Formula, Space group, measured, Method, Spin moment at the Ni site [μB]
nickelous oxide, "Fm-3m, no. 225", "ordered moment 2 μB (rock salt, for Ni)", PBE0, 1.68